Computed values

InYBa in P4/nmm, No. 129 by r2SCAN meta-GGA → energy above hull 50 meV/atom, cohesive energy 3.29 eV/atom, states at Fermi level 0.55 per eV per atom, unenhanced Sommerfeld coefficient 3.93 mJ/(mol K²), density 5.00 g/cm³
IrNi4V in Cmcm, No. 63 by r2SCAN meta-GGA → energy above hull 73 meV/atom, cohesive energy 5.22 eV/atom, states at Fermi level 0.72 per eV per atom, unenhanced Sommerfeld coefficient 10.20 mJ/(mol K²), density 11.55 g/cm³, formation energy with spin-orbit coupling -0.153 eV/atom